Calculated properties

- DyVCr11 intermetallic (Imm2, #44): PBE cell volume (26 atoms) 344.2 Å³